Computed values

| Compound | Space group | Functional | TN (without 4f moments) [K] | Mean-field transition temperature TMF without 4f moments [K] | Paramagnetic Curie temperature θp with 4f moments omitted [K] | Bandwidth of the spin-wave dispersion [meV] | Largest spin-wave velocity [km s⁻¹] |
|---|---|---|---|---|---|---|---|
| monoclinic MoNdBa2O6 | #12 | r²SCAN+U | 28 | 49 | -46 | 27 | 17 |